DFT results

PBEsol predicts that Ge$_2$W [I4/mmm] has a cell volume V of 89.47 Å³ and a number of formula units Z of 2.
r²SCAN+rVV10 gives MgPt [Fm$\bar{3}$m] a unit-cell volume of 144.0 Å³ and a number of formula units Z of 4.
PBE+D3(BJ) predicts that S$_2$Se$_2$SnW [P$\bar{6}$m2] has a unit cell volume of 124.8 Å³ and a number of formula units Z of 1.
PBEsol predicts that FeMn2Pd2Ni3 [P2/m] (remark: not the ground state) has a conventional cell volume of 99.26 Å³ and a number of formula units Z of 1.
rMS-RPBEl predicts that CaCdMg$_2$Se$_4$ [I4/mmm] has a unit cell volume of 375.2 Å³ and a number of atoms in the cell of 16.
PBE predicts that As$_2$In$_5$P$_3$ [R3m] has a volume of the unit cell (hexagonal axes) of 830.6 Å³ and a number of formula units Z of 3.
r2SCAN predicts that AlAsGa$_5$Sb$_5$ [P3m1] has a cell volume (12 atoms) of 333.6 Å³.
HSE06 gives LaY3S6 [P21/m] a volume of the conventional unit cell (20 atoms) of 476.9 Å³ and a volume per atom of 23.85 Å³.